First-principles data

A15 V<sub>3</sub>Au, Re replacing vanadium (Re<sub>V</sub>), 1 in 24 | PBEsol | energy of substitution: 0.15 eV
Al<sub>2</sub>NP [Pmc2<sub>1</sub>], As replacing N (As<sub>N</sub>), 1 in 16 | MS0 (remark: doubtful: it includes the strain energy of another functional's geometry) | energy of substitution: 2.20 eV
Hf1 S2 Se2 Ta1 [C2/m], bromine atom occupying a sulfur lattice site (BrS), 1 in 12 | r²SCAN+D3(BJ) | energy of substitution: -0.15 eV
MgB<sub>7</sub> [Imma], Sc replacing Mg (Sc<sub>Mg</sub>) (12-fold site), 1 in 4 | PET-OMAD-S+D3(BJ) (machine-learned potential) | energy of substitution: -1.98 eV